DFT results

compound	space group	functional	remark	result
trigonal MnNiS2O8	P-3m1, trigonal	r2SCAN	-	E_f -1.5 eV/atom
Sn3GeS4	R3	r2SCANh, of the electrons alone, at long wavelengths	-	index of refraction 3.035; linear birefringence 0.047
triclinic KMnSe2	P-1, triclinic	r2SCAN	With all its spins parallel, the crystal lies 47 meV per spin above this order in r2SCAN+rVV10, which is far less than in the model. So its spins don't follow the model, and none of these values can be relied on	average manganese spin moment with its induced spin polarisation included 3.72 μ_B
tetragonal Fr2K2OBr2	I4/mmm, tetragonal	HSE06	-	atomic volume 38 Å³ per atom